Simulation summary

rhombohedral intermetallic BaAgIn2 in R-3m by DFT-r2SCAN → plasma energy 4.11 eV, square root of the mean-square Fermi velocity 5.63 ×10⁵ m/s, resistivity–mean free path product (ρλ) 19.7 ×10⁻¹⁶ Ω m², ωp,min 2.28 eV, Drude plasma energy (maximum over directions) 4.77 eV, ρλ along the most favorable axis 15.4 ×10⁻¹⁶ Ω m²
orthorhombic intermetallic Sc5Zn2Ga5 in Immm by DFT-r2SCAN → plasma energy 2.22 eV, square root of the mean-square Fermi velocity 2.87 ×10⁵ m/s, resistivity–mean free path product (ρλ) 31.1 ×10⁻¹⁶ Ω m², ωp,min 2.14 eV, Drude plasma energy (maximum over directions) 2.36 eV, ρλ along the most favorable axis 27.5 ×10⁻¹⁶ Ω m²
tetragonal Zr3Ge2 (zirconium germanide) in P4/mbm by DFT-r2SCAN → plasma energy 3.36 eV, square root of the mean-square Fermi velocity 3.30 ×10⁵ m/s, resistivity–mean free path product (ρλ) 14.9 ×10⁻¹⁶ Ω m², ωp,min 3.20 eV, Drude plasma energy (maximum over directions) 3.66 eV, ρλ along the most favorable axis 12.5 ×10⁻¹⁶ Ω m²
hexagonal URuSb (uranium ruthenium antimonide) in P-62m by DFT-r2SCAN → plasma energy 1.89 eV, square root of the mean-square Fermi velocity 2.13 ×10⁵ m/s, resistivity–mean free path product (ρλ) 38.4 ×10⁻¹⁶ Ω m², ωp,min 1.76 eV, Drude plasma energy (maximum over directions) 2.14 eV, ρλ along the most favorable axis 36.3 ×10⁻¹⁶ Ω m²